Simulation summary

| Crystal | Space group | Case | Method | Result | experiment |
|---|---|---|---|---|---|
| NiScInTe₃ | Cmcm, no. 63 | - | r2SCAN+rVV10 | principal EFG component Vzz at the Ni site 3.49 ×10²¹ V/m²; EFG asymmetry (Ni) 0.31; Ni quadrupolar coupling constant CQ (absolute value) 13.7 MHz; highest pure quadrupole resonance frequency of nickel 6.95 MHz; principal EFG component Vzz at the Sc site -1.01 ×10²¹ V/m²; EFG asymmetry (Sc) 0.07 | - |
| Ag₂Ga₂TeS₃ | C2, no. 5 | Te antisite on the S site (Te(S)), site 4c at 0.25 0.71 0.7, in the growth that favours it most | r2SCAN with HSE06 band edges | defect formation energy E^f for a mid-gap Fermi level 0.18 eV | - |
| Ca₂MnPaO₆ | P2₁/c, no. 14 | - | r2SCAN+U | effective hole mass along the ab-plane normal 0.67 mₑ; effective mass of holes in the b direction 6.6 mₑ; effective mass of holes in the a direction 9.4 mₑ | - |
| Ba₄TiRu₃O₁₂ | R3̄m, no. 166 | (011̄2) facet, BaO-terminated, with BaO beneath, from the bulk band edges | DFT-HSE06 | surface electron affinity (EA) 1.53 eV | - |
| La₂NiPd₃Ge₄ | P4̄m2, no. 115 | - | DFT-r2SCAN | energy width ΔE of the hyperbolic window 0.00 eV; mean interband ε″ (800–2500 nm) 32 | - |
| Ti₃Nb₂Al₂C₃ | R3̄m, no. 166 | neutral interstitial N atom (Nᵢ), 40-atom cell, from the pure elements | DFT-PBEsol | defect formation enthalpy ΔHf -0.56 eV | - |
| TiIr4Zn2Ge | P4/mmm | - | DFT-r2SCAN | DOS at EF with SOC 0.26 per eV per atom | - |
| C₈H₁₈Cu₃N₁₂O₆S₂ | P1̄, no. 2 | - | r2SCAN+rVV10 shifted to the HSE06 gap | energy at which direct absorption first reaches 1 per micrometre 3.49 eV; calculated onset energy in excess of the band gap Eg 0.56 eV; energy at which direct absorption first reaches 10 per micrometre 4.04 eV; absorption coefficient at 589 nm from direct transitions 0.00 per μm; η_max of an ideal 0.5 μm thick solar cell (direct transitions only) 1.5 % | - |
| GaGeBr₅ | Cc, no. 9 | - | r2SCAN+rVV10 | distance to the convex hull 49 meV per atom; cohesive energy (E_coh) 2.80 eV atom⁻¹; mass density 3.89 g/cm^3 | - |
| Zn₂Ga₅Al₂ | P1̄, no. 2 | - | DFT-r2SCAN | imaginary part of the dielectric constant due to interband transitions at 0.5 eV 182; imaginary part of the dielectric constant due to interband transitions at 0.75 eV 118; imaginary part of the dielectric constant due to interband transitions at 1 eV 82; imaginary part of the dielectric constant due to interband transitions at 1.25 eV 61; imaginary part of the dielectric constant due to interband transitions at 1.5 eV 49; imaginary part of the dielectric constant due to interband transitions at 2 eV 33 | - |
| ordered Hf₁.₅Zr₀.₅N | C2/m, no. 12 | - | DFT-PBEsol | N(E) within ~0.4 eV of EF 0.699 states/eV per atom | - |
| Tl2InPuBr6 | P21/c | - | r2SCAN+U | distance to the convex hull 32 meV per atom; mass density 5.62 g/cm^3 | - |
| Ag₄Hg₃Sn₂Se₉ | P1, no. 1 | - | r2SCAN+rVV10 | shear modulus 9.9 GPa; elastic modulus 27.2 GPa; Poisson's ratio 0.37; mass density 6.79 g/cm^3; B 33.8 GPa; elastic anisotropy index Aᵁ 2.0 | - |
| PbTe | P6₃/mmc, no. 194 | - | r2SCAN+rVV10 | electron DOS mass mde 4.7 mₑ; effective conduction band density of states (300 K) 2.5e+20 cm⁻³; ΔE to next CB 0.00 eV; effective mass (holes) 0.27 mₑ; valence band DOS mass 0.76 mₑ; effective valence band density of states (300 K) 1.6e+19 cm⁻³ | PbTe (halite, Fm-3m): hole mass = 0.2 m_e (300 K) |
| Zr₆TaIn₅ | Cmmm, no. 65 | - | DFT-r2SCAN | CIELAB lightness L* 77; a* (CIELAB colour) -1; CIELAB b* 1; CIELAB chroma 2 | - |
| ordered Ge₀.₂₅Si₀.₇₅ | P4̄m2, no. 115 | N substitutional on Ge (N(Ge)), in the growth that favours it most | r2SCAN with HSE06 band edges | formation energy (charge +1, Fermi level at VBM) 3.35 eV; formation energy (charge 0, Fermi level at VBM) 3.58 eV; formation energy (charge -1, Fermi level at VBM) 4.40 eV | - |
| SrIr₃Al₂ | P6/mmm, no. 191 | - | DFT-r2SCAN | Al quadrupolar coupling constant CQ (absolute value) 11.5 MHz; highest pure quadrupole resonance frequency of aluminum 3.46 MHz | - |
| LiMg₃(PO₄)(P₂O₇) | Pnma, no. 62 | - | DFT-r2SCAN | distance to the convex hull 0.0 meV per atom; cohesive energy (E_coh) 5.45 eV atom⁻¹; mass density 2.92 g/cm^3 | - |
| RbScF₄ | Cmcm, no. 63 | - | DFT-r2SCAN | electron effective mass along the a axis 1.3 mₑ; c-axis electron effective mass 1.4 mₑ | - |
| C₄N₂S₂BrCl | Pnma, no. 62 | - | r2SCAN+rVV10 | distance to the convex hull 356 meV per atom; cohesive energy (E_coh) 4.65 eV atom⁻¹; mass density 2.35 g/cm^3 | - |
| ordered Rb₁.₅K₀.₅O | P4̄m2, no. 115 | - | DFT-HSE06 | conduction-band effective mass 0.38 mₑ | - |
| Mo3Fe | Pm-3n | j: 0.53, double counting: fixed, bands: r2scan, kelvin: 600 | r2SCAN+DMFT at 600 K with J = 0.53 eV and a fixed double counting | magnetic-ion share of the DMFT DOS at the gap edge where that share is smaller (0 if gapless or if a wide band sets the gap) 0.00 % | - |
| Ga₂MoWO₈F₂ | P4̄m2, no. 115 | +1.6% uniaxial strain along [100], other dimensions held | DSH | calculated minimum direct energy gap 6.722 eV | - |
| IrTaO₄ | C2/c, no. 15 | - | DFT-HSE06 | calculated Eg 2.27 eV | - |